Simulation summary

Task: estimate the r2SCAN meta-GGA result for ScNiAl2 (space group Cmcm).
Answer: unit-cell volume (Z = 4) 252.3 Å³

Task: estimate the DFT-LDA result for AlGaPBi (space group Cc).
Answer: unit cell volume (Z = 4) 392.9 Å³